Computed values

Calculations on the In4As3Sb system at a strain level of −1 percent with golden rule on k·p from HSE with spin-orbit coupling, exact exchange interpolated by composition yield a bimolecular recombination coefficient B of 0.171 10⁻¹⁰ cm³/s.

With golden rule on k·p from HSE with spin-orbit coupling, exact exchange interpolated by composition, we obtain for the GaSb system at a strain level of +1.4 percent a bimolecular recombination coefficient B of 2.32 10⁻¹⁰ cm³/s.